First-principles data

Formula & Method & Remark & Result \\
\hline
rhombohedral ZnTiO$_{3}$(0001) deposited on tetragonal Ca$_{2}$ZnN$_{2}$(001) & r²SCAN+rVV10 & - & separation work 1.51 J/m^2; minimum atom–atom distance between film and substrate 1.90 angstrom; interface dipole 0.835 eV \\
tetragonal HfH$_{2}$(101) deposited on tetragonal ThOSe(001) & r²SCAN+rVV10 & this method failed a lab check: work of separation & separation work 0.88 J/m^2 \\
orthorhombic NiSi(011) deposited on orthorhombic TiGe$_{2}$(111) & r²SCAN+rVV10 & - & separation work 2.40 J/m^2; minimum atom–atom distance between film and substrate 2.27 angstrom; contact potential difference Φ(NiSi) − Φ(TiGe$_{2}$) 0.35 eV \\
hexagonal La(0001) deposited on cubic HfRu(110) & r²SCAN+rVV10 & - & separation work 2.88 J/m^2; minimum atom–atom distance between film and substrate 2.64 angstrom; contact potential difference Φ(La) − Φ(HfRu) -1.04 eV \\
trigonal Ta$_{2}$C(0001) deposited on hexagonal GaN(0001)B, lattice match 3 & r²SCAN+rVV10 & this method failed a lab check: work of separation & separation work 4.51 J/m^2 \\
R-3m YOF(0001) on Fm-3m NaH(100) & r²SCAN+rVV10 & - & separation work 0.46 J/m^2; minimum atom–atom distance between film and substrate 2.25 angstrom; interface dipole 0.59 eV \\
Cu(111) coating on Ta$_{2}$C(01−11) (anti-CdI2 structure) & r²SCAN+rVV10 & - & ideal work of separation (W$_{sep}$) 3.29 J/m^2; work of adhesion (limited to the metal's work of cohesion) 3.29 J/m^2; Young–Dupré contact angle 39.2 degrees; equilibrium interfacial distance d$_{0}$ 2.10 angstrom \\
cubic ScSb(100) deposited on hexagonal MoTe$_{2}$(0001) & r²SCAN+rVV10 & this method failed a lab check: work of separation & separation work 0.33 J/m^2 \\
cubic TaN(100) deposited on orthorhombic AuSn$_{4}$(010) & r²SCAN+rVV10 & - & separation work 1.08 J/m^2; minimum atom–atom distance between film and substrate 2.53 angstrom; contact potential difference Φ(TaN) − Φ(AuSn$_{4}$) -1.21 eV \\
monoclinic TaSe$_{3}$(001) deposited on fcc Cu(100), lattice match 3 & r²SCAN+rVV10 & - & separation work 1.47 J/m^2; minimum atom–atom distance between film and substrate 2.35 angstrom; contact potential difference Φ(TaSe$_{3}$) − Φ(Cu) 0.958 eV \\
cubic Li$_{2}$S(111) deposited on orthorhombic Al$_{2}$TiO$_{5}$(010) & r²SCAN+rVV10 & - & separation work 0.44 J/m^2; minimum atom–atom distance between film and substrate 1.96 angstrom; interface dipole -0.30 eV \\
CoAl(110) on TiSi2(001) (C49 structure) & r²SCAN+rVV10 & - & ideal work of separation (W$_{sep}$) 3.35 J/m^2; work of adhesion (limited to the metal's work of cohesion) 3.35 J/m^2; Young–Dupré contact angle 75 degrees; equilibrium interfacial distance d$_{0}$ 1.64 angstrom \\
orthorhombic Cu$_{2}$GeTe$_{3}$(121) deposited on tetragonal FePt(101) & r²SCAN+rVV10 & - & separation work 1.76 J/m^2; minimum atom–atom distance between film and substrate 2.43 angstrom; contact potential difference Φ(Cu$_{2}$GeTe$_{3}$) − Φ(FePt) -0.37 eV \\
RuAl(110) coating on LiCl(001) (rock salt structure) & r²SCAN+rVV10 & this method failed a lab check: a work of adhesion's change between two substrates & ideal work of separation (W$_{sep}$) 0.48 J/m^2; work of adhesion (limited to the metal's work of cohesion) 0.48 J/m^2; Young–Dupré contact angle 145 degrees \\
trigonal HfSe$_{2}$(0001) deposited on rhombohedral MoS$_{2}$(0001) & r²SCAN+rVV10 & - & separation work 0.30 J/m^2; minimum atom–atom distance between film and substrate 3.45 angstrom; interface dipole 0.00 eV \\
cubic TiPtSn(100) deposited on cubic Si(100), lattice match 2 & r²SCAN+rVV10 & - & separation work 2.47 J/m^2; minimum atom–atom distance between film and substrate 2.38 angstrom; interface dipole -0.518 eV \\
tetragonal BaNb$_{4}$O$_{6}$(100) deposited on orthorhombic BiInO$_{3}$(110) & r²SCAN+rVV10 & this method failed a lab check: work of separation & separation work 2.37 J/m^2 \\
Ir(111) coating on BeAl$_{2}$O$_{4}$(101) (olivine structure) & r²SCAN+rVV10 & this method failed a lab check: a work of adhesion's change between two substrates & ideal work of separation (W$_{sep}$) 1.25 J/m^2; work of adhesion (limited to the metal's work of cohesion) 1.25 J/m^2; Young–Dupré contact angle 125 degrees \\
tetragonal MoSi$_{2}$(110) deposited on tetragonal TeO$_{2}$(110) & r²SCAN+rVV10 & this method failed a lab check: work of separation & separation work 1.16 J/m^2 \\
B1 NaI(100) deposited on tetragonal SnF$_{4}$(001) & r²SCAN+rVV10 & - & separation work 0.16 J/m^2; minimum atom–atom distance between film and substrate 2.38 angstrom; interface dipole -0.98 eV \\
tetragonal Y$_{2}$BiO$_{2}$(103) deposited on orthorhombic BaPd(010) & r²SCAN+rVV10 & - & separation work 0.896 J/m^2; minimum atom–atom distance between film and substrate 2.58 angstrom; contact potential difference Φ(Y$_{2}$BiO$_{2}$) − Φ(BaPd) 1.86 eV \\
Pd(001) coating on W$_{2}$C(111) (ζ-Fe2N structure) & r²SCAN+rVV10 & - & ideal work of separation (W$_{sep}$) 4.12 J/m^2; work of adhesion (limited to the metal's work of cohesion) 4.12 J/m^2; Young–Dupré contact angle 15 degrees; equilibrium interfacial distance d$_{0}$ 1.47 angstrom \\
Li(110) coating on YOF(0001) (rhombohedral oxyfluoride structure) & r²SCAN+rVV10 & this method failed its lab check & ideal work of separation (W$_{sep}$) 0.38 J/m^2; work of adhesion (limited to the metal's work of cohesion) 0.38 J/m^2; Young–Dupré contact angle 108 degrees \\
AlB2-type YbSi$_{2}$(10-11) deposited on orthorhombic Bi$_{2}$S$_{3}$(100) & r²SCAN+rVV10 & this method failed a lab check: work of separation & separation work 0.669 J/m^2 \\
hexagonal Cr$_{2}$AlC(0001) deposited on L12 ScRh$_{3}$(111) & r²SCAN+rVV10 & - & separation work 5.35 J/m^2; minimum atom–atom distance between film and substrate 2.56 angstrom; contact potential difference Φ(Cr$_{2}$AlC) − Φ(ScRh$_{3}$) 0.47 eV \\
cubic SrF$_{2}$(111) deposited on rhombohedral Al$_{2}$O$_{3}$(0001) & r²SCAN+rVV10 & - & separation work 1.08 J/m^2; minimum atom–atom distance between film and substrate 1.77 angstrom; interface dipole -0.307 eV \\
P-4m2 AlInAs2(100) [zincblende (110)] on Fd-3m Gd2Ti2O7(110) & r²SCAN+rVV10 & - & separation work 0.478 J/m^2; minimum atom–atom distance between film and substrate 1.76 angstrom; interface dipole 0.827 eV \\
monoclinic TaSb$_{2}$(20-1) deposited on CsCl-type SmRh(110), lattice match 2 & r²SCAN+rVV10 & - & separation work 2.09 J/m^2; minimum atom–atom distance between film and substrate 2.65 angstrom; contact potential difference Φ(TaSb$_{2}$) − Φ(SmRh) 1.42 eV \\
hexagonal La(0001) deposited on rutile IrO$_{2}$(110) & r²SCAN+rVV10 & - & separation work 5.18 J/m^2; minimum atom–atom distance between film and substrate 2.32 angstrom; contact potential difference Φ(La) − Φ(IrO$_{2}$) -2.61 eV \\
β-Ba$_{2}$TiO$_{4}$(10-1) deposited on cubic SrN$_{2}$O$_{6}$(110) & r²SCAN+rVV10 & - & separation work 0.77 J/m^2; minimum atom–atom distance between film and substrate 2.43 angstrom; interface dipole -1.20 eV \\
Fm-3m Rb2O(111) on Pnma MoO3(100) & r²SCAN+rVV10 & - & separation work 0.988 J/m^2; minimum atom–atom distance between film and substrate 2.79 angstrom; interface dipole -4.98 eV \\
cubic InAs(100) deposited on h-YInO$_{3}$(10-10) & r²SCAN+rVV10 & - & separation work 1.20 J/m^2; minimum atom–atom distance between film and substrate 2.12 angstrom; interface dipole 1.03 eV \\